Calculated properties

Ba4SbTe2Br (space group I4/mmm, no. 139), (100) face, 13.8 Å slab / hybrid DFT (HSE06) / computed electronic band gap 1.34 eV
α-uranyl hydroxide, electron transport / HSE06 + SOC (remark: The electrons are so heavy that they may hop rather than move in bands, which the calculation assumes) / thermopower at 900 K for a doping level of 1e+18 cm⁻³ -831 μV/K / thermopower at 900 K for a doping level of 1e+19 cm⁻³ -633 μV/K / thermopower at 900 K for a doping level of 1e+20 cm⁻³ -435 μV/K / thermopower at 900 K for a doping level of 1e+21 cm⁻³ -237 μV/K
Hf2Zr3C2N3 (space group I4/mmm, no. 139) / r²SCAN+SOC (remark: doubtful: it includes the strain energy of another functional's geometry) / E_form -1.65 eV/atom
AcSF (space group P4/nmm, no. 129), Zr at the Ac position / r²SCAN with HSE06 band edges (remark: further charges may be stable) / no-phonon line energy for hole trapping by the defect in charge state 0 2.35 eV / Franck-Condon shift dFC for capture of a hole by a center of charge 0 0.62 eV / average phonon energy for hole capture in charge state 0 30 meV / Huang–Rhys factor (lower bound) for hole capture in the 0 charge state 20.4 / classical barrier for nonradiative hole capture in charge state 0 1.21 eV / Eem (radiative h⁺ capture, initial charge 0) 1.73 eV